DFT results

V₂SbO₆ in P4₂nm by r2SCAN+U → maximum local spin magnetic moment μ_spin within a sphere 1.46 μ_B, avg. spin splitting (VBM − 1 eV to VBM) 0.025 eV, average spin splitting in the lowest 1 eV of unoccupied states 0.026 eV, energy difference E_non-AM − E_AM between the most stable non-altermagnetic and altermagnetic orders 0.6 meV per magnetic atom
RhNiVNb in Pmmm by r²SCAN → maximum local spin magnetic moment μ_spin within a sphere 1.05 μ_B
AmPa₂O₆ in P-3m1 by r²SCAN → maximum local spin magnetic moment μ_spin within a sphere 5.66 μ_B
GdNaTe₂ in R-3m by r2SCAN+rVV10 → maximum local spin magnetic moment μ_spin within a sphere 7.03 μ_B
FeLa₂N₃ in C2/c by r²SCAN → maximum local spin magnetic moment μ_spin within a sphere 2.92 μ_B, energy difference E_non-AM − E_AM between the most stable non-altermagnetic and altermagnetic orders -11 meV per magnetic atom
RbGd2Ag3Te5 in Cmcm by r2SCAN+rVV10 → maximum local spin magnetic moment μ_spin within a sphere 7.02 μ_B, energy difference E_non-AM − E_AM between the most stable non-altermagnetic and altermagnetic orders -1.4 meV per magnetic atom
Fe₄Y₃Si₄ in I-43m by r²SCAN → maximum local spin magnetic moment μ_spin within a sphere 2.06 μ_B, energy difference E_non-AM − E_AM between the most stable non-altermagnetic and altermagnetic orders -13 meV per magnetic atom
ScVAl in Imma by r²SCAN → maximum local spin magnetic moment μ_spin within a sphere 2.02 μ_B, energy difference E_non-AM − E_AM between the most stable non-altermagnetic and altermagnetic orders -155 meV per magnetic atom
gamma-V₂LiO₅ by r2SCAN+U → maximum local spin magnetic moment μ_spin within a sphere 0.63 μ_B, energy difference E_non-AM − E_AM between the most stable non-altermagnetic and altermagnetic orders -4.7 meV per magnetic atom
Ca₂MnB₂O₆ in P-1 by r2SCAN+U → maximum local spin magnetic moment μ_spin within a sphere 4.23 μ_B
PuPbRb₂O₆ in R-3m by r²SCAN → maximum local spin magnetic moment μ_spin within a sphere 1.24 μ_B
Tl3LaPu2Se6 in C2/m by r2SCAN+rVV10 → maximum local spin magnetic moment μ_spin within a sphere 4.83 μ_B
RuFeP in Pnma by r²SCAN → maximum local spin magnetic moment μ_spin within a sphere 1.71 μ_B, energy difference E_non-AM − E_AM between the most stable non-altermagnetic and altermagnetic orders -11 meV per magnetic atom
Sn₂Ni₃Mn₃ in R3m by r²SCAN → maximum local spin magnetic moment μ_spin within a sphere 3.90 μ_B
NpAgNaBr₆ in P-31c by r2SCAN+U → maximum local spin magnetic moment μ_spin within a sphere 3.01 μ_B
U₂PaNa₃Se₆ in C2/m by r2SCAN+rVV10 → maximum local spin magnetic moment μ_spin within a sphere 2.63 μ_B